DFT results

## SrLiBO3 (P21/c, No. 14)
r2SCAN shifted to the HSE06 gap results
onset of direct absorption at 1 per μm: 7.12 eV
theoretical onset above band gap: 0.89 eV
onset of direct absorption at 10 per μm: 7.78 eV
direct absorption at 589 nm: 0.00 per μm
efficiency of an ideal solar cell 0.5 μm thick by direct absorption: 0.0 %

## beryllium sulfide (BeS) (P63mc, No. 186), electrons as charge carriers
HSE06 + spin-orbit coupling results
Seebeck coefficient at 300 K (doping 1e+18 per cm³): -497 μV/K
Seebeck coefficient at 300 K (doping 1e+19 per cm³): -302 μV/K
Seebeck coefficient at 300 K (doping 1e+20 per cm³): -124 μV/K
Seebeck coefficient at 300 K (doping 1e+21 per cm³): -22 μV/K

## A15 V3Sb (Pm-3n, No. 223)
r²SCAN results
highest phonon energy: 36 meV

## Sn2Cu2ZrSc (P3m1, No. 156)
r²SCAN results
field gradient Vzz (Sc): -2.27 ×10²¹ V/m²
field gradient's asymmetry (Sc): 0.00
quadrupole coupling size (Sc): 12.1 MHz
highest NQR line (Sc): 2.59 MHz
field gradient Vzz (Zr): -5.57 ×10²¹ V/m²
field gradient's asymmetry (Zr): 0.00